First-principles data

tetragonal Ga₂In₃P₄As in I4̄m2, No. 119 was studied in hybrid DFT (HSE06), where its theoretical band gap equals 1.43 eV.